InSe [Pnnm]
functional: PET-OMAD-S (machine-learned potential)
cell volume: 204.8 Å³
number of formula units Z: 4

As1 Cu1 F7 Sr1 [P21/c]
functional: DFT (r2SCAN)
volume of the conventional unit cell: 657.2 Å³
number of formula units Z: 4
volume per atom: 16.43 Å³

Ga8AlInAs10 [P-4]
functional: DFT (PBEsol)
volume of the unit cell: 469.6 Å³
number of formula units Z: 1
volume per atom: 23.48 Å³

Mo4 Nb1 Ta3 [P4/mmm]
functional: PET-OMat-S (machine-learned potential)
cell volume V: 135.0 Å³
number of atoms in the cell: 8

In4 S1 Se1 Te2 [Pm]
functional: MACE-MPA-0+D3(BJ) (machine-learned potential)
cell volume V (8 atoms): 258.4 Å³

Rb3AsSe4 [R3c]
functional: DFT (r2SCAN)
unit cell volume (hexagonal axes): 1700 Å³
number of formula units Z: 6
volume per atom: 35.41 Å³

Be2Zn4Se4STe [P1]
functional: PET-MAD-S 1.6 (machine-learned potential)
volume of the unit cell: 254.2 Å³
number of formula units Z: 1

orthorhombic NiGe [Pnma]
functional: DFT (PBEsol)
unit cell volume (8 atoms): 104.9 Å³
volume per atom: 13.12 Å³

Mg1 Te2 Zn1 [P-4m2]
functional: revPBE+D3(BJ)
volume of the unit cell (4 atoms): 120.0 Å³

Ga1 Li1 Se2 [I-42d]
functional: r2SCAN+D4
cell volume: 367.8 Å³
number of formula units Z: 4

Al1 Au1 Cu2 [Fm-3m]
functional: DFT (PBEsol)
unit cell volume: 218.7 Å³
number of atoms in the cell: 16

Cu2 O5 Ru1 [P21]
functional: DFT (r2SCAN)
volume of the unit cell: 340.5 Å³
number of atoms in the cell: 32

Ca2 Sb1 [I4/mmm]
functional: PET-OMAD-S (machine-learned potential)
cell volume (Z = 4): 365.2 Å³

AgGeF3 [Pa-3]
functional: DFT (r2SCAN)
unit cell volume: 732.8 Å³
number of atoms in the cell: 40

bcc Ag
functional: revPBE
conventional cell volume (2 atoms): 37.53 Å³
volume per atom: 18.77 Å³

Sr2PdCu [P21/m]
functional: DFT (r2SCAN)
unit-cell volume: 221.9 Å³
number of atoms in the cell: 8